| formula | space group | functional | ΔEf [eV atom⁻¹] |
|---|---|---|---|
| BiPb2LiTe4 | P2/m | r2SCAN+rVV10 | -0.52 |